Calculated properties

- Ra₂LaOsO₆ in Fm3̄m: r²SCAN (remark: not the ground state) volume 16.3 Å^3/atom
- Sr₂Al₂SiO₇ in P2₁: r²SCAN Pugh's ductility index (B/G) 1.87, longitudinal sound velocity vL 6.92 km/s, S-wave velocity VS 3.87 km/s, average elastic wave velocity vm 4.30 km/s, θ_Debye 538 K, κL,min 1.4 W/(m K)
- TaPd₁₂Ga₃ in P4/mmm: r²SCAN ħω_p (intraband, unscreened) 3.24 eV, minimum unscreened plasma energy over polarizations 2.36 eV, plasmonic quality factor −ε1/ε2 at 633 nm 0.02, solar absorptance of an opaque sample 39 %, luminous transmittance T_lum for a 10 nm thin film 13 %, hyperbolic window width 0.00 eV
- Ag₇Cu₃ (101) in P4/mmm, slab thickness = 8.5 Å: PET-OMAD-S (machine-learned potential) surface energy per unit area 1.35 J m-2